{"compound": "monoclinic CuO", "method": "r2SCAN", "energy separation from the first inflection point to the first maximum [eV]": 0.5}
{"compound": "CuMnO₃F", "space_group": "C2/m", "method": "r2SCAN", "energy separation from the first inflection point to the first maximum [eV]": 1.7}